DFT results

Compound, Method, Remark, Result, observed
1L SnS2 in contact with TaS2, r2SCAN+rVV10 with HSE06 band edges, "this method failed a lab check: a barrier's change between two contacts, against spectra", electron barrier 1.094 eV; hole barrier 1.37 eV, -
Mg3La/ZnO(0001) interface, r2SCAN with HSE06 band edges, this method failed its lab check, electron barrier 0.06 eV; hole barrier 2.44 eV, -
tetragonal TiAl3(112) on top of tetragonal CaWO4(001), r2SCAN+rVV10 with HSE06 band edges, this method failed a lab check: a barrier's change between two metals on one substrate, electron barrier 1.30 eV; hole barrier 4.28 eV, -
"cubic Rh(111) on top of orthorhombic InBr(010), fit 2", r2SCAN+rVV10 with HSE06 band edges, this method failed a lab check: a barrier's change between two metals on one substrate, electron barrier 0.569 eV; hole barrier 0.737 eV, -
tetragonal TiAl3(112) on top of trigonal GaPO4(10-10), r2SCAN+rVV10 with HSE06 band edges, this method failed a lab check: a barrier's change between two metals on one substrate, electron barrier 0.587 eV; hole barrier 6.13 eV, -
GaAs/Al2O3 interface, "r2SCAN with hybrid band edges, after melting in r2SCAN", this method failed its lab check, electron barrier 2.508 eV; hole barrier 3.51 eV, "the interface of GaAs with Al2O3: conduction band offset 2.09 eV (Al2O3's edge is the higher, (100) face, ALD film on S-passivated n-GaAs, XPS and energy loss), valence band offset 3.67 eV (GaAs's edge is the higher, film, HR-XPS core-level)"
orthorhombic WTe2(001) on top of tetragonal InGaSb2(100) [zincblende (110)], r2SCAN+rVV10 with HSE06 band edges, this method failed a lab check: a barrier's change between two metals on one substrate, electron barrier 0.16 eV; hole barrier -0.05 eV, -
cubic CoSi2(111) on top of monoclinic Ta2O5(110), r2SCAN+rVV10 with HSE06 band edges, this method failed a lab check: a barrier's change between two metals on one substrate, electron barrier 1.18 eV; hole barrier 3.51 eV, -
Re(0001) on top of HfO2(001) (baddeleyite structure), r2SCAN+rVV10 with HSE06 band edges, -, electron barrier 1.85 eV, -
cubic LiGa(110) on top of cubic MgO(100), r2SCAN+rVV10 with HSE06 band edges, this method failed a lab check: a barrier's change between two metals on one substrate, electron barrier 3.34 eV; hole barrier 3.35 eV, -
Cr/Ga2AsP(110) interface, r2SCAN with HSE06 band edges, this method failed a lab check: a barrier's change between two contacts on one III–V crystal; this method failed a lab check: a barrier's change between two nitrides or other such compounds on Si or Ge, electron barrier 0.755 eV; hole barrier 1.05 eV, -
orthorhombic Cu3Al(001) on top of tetragonal Ca3BN3(110), r2SCAN+rVV10 with HSE06 band edges, this method failed a lab check: a barrier's change between two metals on one substrate, electron barrier 0.494 eV; hole barrier 0.797 eV, -
ZrOs/AlGaN2(0001) interface, r2SCAN with HSE06 band edges, this method failed its lab check, electron barrier 1.39 eV; hole barrier 2.79 eV, -
orthorhombic ZrSi2(010) on top of orthorhombic Sr3SiO(010), r2SCAN+rVV10 with HSE06 band edges, this method failed a lab check: a barrier's change between two metals on one substrate, electron barrier 0.77 eV; hole barrier -0.09 eV, -
P-6m2 WC(11-20) on Fm-3m CaO(100), r2SCAN+rVV10 with HSE06 band edges, this method failed a lab check: a barrier's change between two metals on one substrate, electron barrier 1.78 eV; hole barrier 3.53 eV, -
orthorhombic ScGe(010) on top of orthorhombic Rb2P3(011), r2SCAN+rVV10 with HSE06 band edges, this method failed a lab check: a barrier's change between two metals on one substrate, electron barrier 0.12 eV; hole barrier 1.23 eV, -